{"formula": "tetragonal C2O5F2", "sg": "P41212", "xc": "r2SCAN+rVV10", "field gradient Vzz (C) [×10²¹ V/m²]": -2.51, "field gradient's asymmetry (C)": 0.33, "field gradient Vzz (F) [×10²¹ V/m²]": 25.9, "field gradient's asymmetry (F)": 0.28}
{"formula": "amorphous C89H11 at 2.505 g/cm³", "xc": "r2SCAN+rVV10", "remark": "a learned potential made the glass", "Young's modulus [GPa]": 377.489, "mean coordination": 3.299, "mean bond length [Å]": 1.464, "formation energy [eV/atom]": 0.484, "pressure [GPa]": 5.535}
{"formula": "tetragonal SnGa12Mg3", "sg": "P4/mmm", "xc": "r2SCAN meta-GGA", "states at Fermi level with spin-orbit coupling [per eV per atom]": 0.35}
{"formula": "coloradoite (mercury(II) telluride)", "case": "ε = +2% along [111], all other strain components zero", "xc": "DFT (PBEsol)", "lowest optical phonon at the zone centre (negative if imaginary) [cm⁻¹]": 102.5}
{"formula": "rhombohedral AlMo2C", "sg": "R3m", "xc": "r2SCAN meta-GGA", "elastic constant (C11) [GPa]": 354, "elastic constant (C12) [GPa]": 96.2, "elastic constant (C13) [GPa]": 147, "elastic constant (C33) [GPa]": 364, "elastic constant (C44) [GPa]": 137, "elastic constant (C14) [GPa]": -13.7}
{"formula": "MgAl2H8", "sg": "P-3m1", "xc": "r2SCAN+rVV10", "energy above hull [meV/atom]": 56, "cohesive energy [eV/atom]": 2.62, "density [g/cm³]": 1.07, "experimental value": "density = 1.1 g/cm³"}
{"formula": "Rb2NaLiTe2", "sg": "P-4m2", "xc": "evGW@r2SCAN", "theoretical band gap [eV]": 4.33}
{"formula": "monoclinic KYP2O7 (potassium yttrium diphosphate)", "sg": "P21/c", "xc": "r2SCAN meta-GGA", "elastic constant (C11) [GPa]": 46.1, "elastic constant (C12) [GPa]": 21.8, "elastic constant (C13) [GPa]": 15.6, "elastic constant (C22) [GPa]": 88.9, "elastic constant (C23) [GPa]": 11.2, "elastic constant (C33) [GPa]": 91.7}
{"formula": "alpha-mercury(II) sulfide", "xc": "DFT-LDA", "elastic constant C33 [GPa]": 67.50, "elastic constant C44 [GPa]": 23.00, "Poisson's ratio (Hill average)": 0.282, "experimental value": "C33 = 48.6 GPa (α, 300 K), C44 = 21.4 GPa (α (cinnabar), single crystal, constant electric field)"}
{"formula": "monoclinic ZrO2", "sg": "P21/c", "case": "Si on Zr's site next to Ta on Zr's site", "xc": "HSE06 hybrid DFT", "transition level above valence band (+2/+1) [eV]": 0.57, "transition level below conduction band (+2/+1) [eV]": 4.64, "transition level above valence band (+1/-1) [eV]": 4.69, "transition level below conduction band (+1/-1) [eV]": 0.52}
{"formula": "magnetoplumbite-type strontium hexagallate", "xc": "r2SCAN meta-GGA", "mean electron mass [electron masses]": 0.29}
{"formula": "cubic CuCo", "sg": "Pm-3m", "xc": "DFT-LDA", "net moment [μB per atom]": 0.70}
{"formula": "orthorhombic IrSc3", "sg": "Cmcm", "xc": "r2SCAN meta-GGA", "electrons per atom (filled shells, Sc 3d)": 1.8, "band centre from the Fermi level (filled shells, Sc 3d) [eV]": -1.77, "electrons per atom (filled shells, Ir 5d)": 8.1, "band centre from the Fermi level (filled shells, Ir 5d) [eV]": -3.19}
{"formula": "monoclinic VTiO4", "sg": "C2", "xc": "r2SCAN+U", "electron density of states mass [m_e]": 1.4, "effective density of conduction states at 300 K [per cm³]": 4.1e+19, "distance to the next conduction band of its spin [eV]": 0.05, "distance to the conduction bottom of the other spin [eV]": 0.59, "hole mass [m_e]": 2.2, "hole density of states mass [m_e]": 1.4}
{"formula": "trigonal Ni3Ti2Si4", "sg": "P-3m1", "xc": "r2SCAN meta-GGA", "lattice constant a [Å]": 3.809, "lattice constant c [Å]": 10.06}
{"formula": "orthorhombic ordered Mg0.5Zn0.5Se", "sg": "Pna21", "xc": "r2SCAN+rVV10", "electron mass (along c) [m_e]": 0.17, "electron mass (along b) [m_e]": 0.19, "electron mass (along a) [m_e]": 0.19}